Calculated properties

rock-salt LaS (space group Fm-3m) was studied in DFT-PBE, where its unit cell volume (8 atoms) equals 204.8 Å³. B2 NiAl (space group Pm-3m) was studied in DFT-r2SCAN, where its unit cell volume (Z = 1) equals 23.43 Å³. trigonal Cu2AgMg3 (space group P-3m1, No. 164) was studied in AM05, where its volume of the unit cell (Z = 1) equals 95.61 Å³ and its volume per atom equals 15.93 Å³. AgTaCl7 (space group Imma) was studied in r2SCAN+rVV10, where its conventional cell volume equals 972.0 Å³ and its number of atoms in the cell equals 36. Within DFT-PBEsol, orthorhombic TiMgO3 (space group Cmcm, No. 63) is found to have a unit cell volume of 191.9 Å³ and a number of formula units Z of 4. Within DFT (LDA), cubic AlGaNi (space group F-43m, No. 216) is found to have a volume of the conventional unit cell (Z = 4) of 171.8 Å³. Na3NiO2N (space group Cmc21) was studied in DFT-r2SCAN, where its volume of the unit cell equals 362.0 Å³ and its number of atoms in the cell equals 28. As2S2Se (space group R-3m) was studied in rVV10, where its unit-cell volume (hexagonal axes) equals 333.0 Å³ and its number of atoms in the cell equals 15. Within r2SCAN+rVV10, rhodochrosite (MnCO3) (space group R-3c) is found to have a conventional cell volume (hexagonal axes) of 303.3 Å³ and a number of atoms in the cell of 30. monoclinic GeSi11As (space group Cm, No. 8) was studied in DFT-HSE06, where its unit-cell volume equals 3220 Å³ and its number of formula units Z equals 12. monoclinic AuPO3 (space group P21/c, No. 14) was studied in DFT-r2SCAN, where its conventional cell volume equals 327.8 Å³, its number of formula units Z equals 4 and its volume per atom equals 16.39 Å³. cubic IrKCl6 (space group F-43m, No. 216) was studied in r2SCAN+rVV10, where its conventional cell volume (32 atoms) equals 866.2 Å³. cubic ScTl2NaF6 (space group Fm-3m, No. 225) was studied in r2SCAN0, where its cell volume (40 atoms) equals 627.6 Å³ and its volume per atom equals 15.69 Å³. Within PET-OMat-S (machine-learned potential), Zr2TiNbGe2 (space group P-4m2) is found to have a unit-cell volume (6 atoms) of 111.1 Å³. monoclinic Zr2UTl2Se6 (space group C2/m, No. 12) was studied in r2SCAN+rVV10, where its unit cell volume (Z = 2) equals 627.0 Å³. Within PET-OMat-S+D3(BJ) (machine-learned potential), Ca4N2ClI (space group R-3m) is found to have a conventional cell volume (hexagonal axes) of 488.7 Å³, a number of atoms in the cell of 24 and a volume per atom of 20.36 Å³. Within r2SCAN+rVV10, half-Heusler BiPdY is found to have a cell volume V of 295.0 Å³, a number of atoms in the cell of 12 and a volume per atom of 24.58 Å³. Within r2SCAN+U, rhombohedral MnSr4O5 (space group R3m, No. 160) is found to have a cell volume (hexagonal axes, Z = 6) of 998.4 Å³ and a volume per atom of 16.64 Å³. rhombohedral YFrS2 (space group R-3m, No. 166) was studied in r2SCAN+rVV10, where its volume of the conventional unit cell (hexagonal axes) equals 353.2 Å³ and its number of atoms in the cell equals 12. trigonal Ti13C12Bi (space group P3m1, No. 156) was studied in DFT-r2SCAN, where its conventional cell volume equals 285.0 Å³, its number of atoms in the cell equals 26 and its volume per atom equals 10.96 Å³. trigonal Mg2SrAs2 (space group P-3m1, No. 164) was studied in DFT-PBEsol, where its volume of the conventional unit cell (Z = 1) equals 123.1 Å³. Within r2SCAN+rVV10, double perovskite CdBa2TeO6 is found to have a unit-cell volume (40 atoms) of 579.6 Å³. Within DFT-PBEsol, monoclinic BiLaNa2Se3S (space group Pm, No. 6) is found to have a volume of the conventional unit cell (8 atoms) of 210.5 Å³ and a volume per atom of 26.32 Å³. Within DFT-r2SCAN, tetragonal Al4RuCo3 (space group P4/mmm, No. 123) is found to have a unit cell volume of 95.28 Å³, a number of atoms in the cell of 8 and a volume per atom of 11.91 Å³.